Formula	Space group	Functional	Result
SrBeSiO₄	P4₁22, #91	DFT-r2SCAN	cell volume 322.3 Å³; number of formula units Z 4
Pd3P2S8	P-3m1	DFT-r2SCAN	volume of the unit cell 315.4 Å³; number of formula units Z 1